DFT results

## MgSn(AsO4)2 in No. 12
r2SCAN shifted to the HSE06 gap results
RI (long-wavelength limit): 1.78
ε∞: 3.16
589 nm refractive index: 1.80
birefringence in the long-wavelength limit: 0.050
optical birefringence at 589 nm: 0.047
Abbe number: 43

## AgAuF4(112)/BaCu2O2(112) stack
r2SCAN+rVV10 with HSE06 band edges results
ΔEv (film relative to the substrate): -1.03 eV
ΔEc (film relative to the substrate): -1.31 eV

## RbBa2TlI6 in R3
PBEsol results
volume: 51 Å³ per atom

## AuGaSn2 in No. 160
r2SCAN results
volume-normalised absorption cross-section of a small spherical particle in water over 400–700 nm: 9.6 μm²/μm³
volume-normalised absorption cross-section of a small spherical particle in water over 700–1350 nm: 2.3 μm²/μm³

## Fe6PdNi5 in No. 65
PBEsol+DMFT results
maximum dynamically screened moment of a d shell in the paramagnetic state: 2.275 Bohr magnetons
largest unscreened (instantaneous) d-shell local moment: 2.602 Bohr magnetons

## K4CuPu3O12 in No. 139
r2SCAN+U results
volume: 15 Å³ per atom

## zinc-blende ZnSe in F-43m, Li on Zn's site
r2SCAN with HSE06 band edges results
transition level ε(0/−1) measured from the VBM: 0.11 eV
transition level ε(0/−1) measured down from the CBM: 2.31 eV
experimental value: ZnSe (F-43m): defect level above the valence band 114 meV, or 0.114 eV (for Li, acceptor, cation site)

## RaCl4 in No. 12
r2SCAN+rVV10 results
E above hull: 30 meV per atom
crystal binding energy relative to isolated atoms: 3.22 eV atom⁻¹
mass density: 4.41 g/cm³
formation energy per atom including spin-orbit coupling: -1.833 eV atom⁻¹

## ScHf2Ag in Pmma
r2SCAN results
unscreened Drude plasma energy: 3.14 eV
unscreened plasma energy (minimum over polarisation directions): 2.54 eV
lowest-energy plasmon: 14.09 eV
percentage of solar radiation absorbed by an opaque slab: 42 %
visible light transmittance of a 10 nm film: 23 %
width of the energy range where the principal components of Re ε differ in sign: 0.00 eV

## In7P4As3 in P1
r2SCAN results
lattice parameter a: 4.239 Å
b-axis lattice constant: 9.468 Å
unit cell dimension c: 10.37 Å

## C7H6ClFO3S in No. 14
r2SCAN+rVV10 results
mean Bader charge on carbon atoms: 0.14 e
mean Bader charge on hydrogen atoms: 0.12 e
mean Bader charge on oxygen atoms: -1.33 e
mean Bader charge on sulfur atoms: 3.20 e
mean Bader charge on chlorine atoms: -0.20 e
mean Bader charge on fluorine atoms: -0.69 e

## KNa2BN2 in No. 139
G0W0 with the Bethe-Salpeter equation (from r2SCAN) results
lowest G₀W₀-BSE excitation energy at Q = 0: 3.82 eV
calculated Eb of the optical-gap exciton: 0.81 eV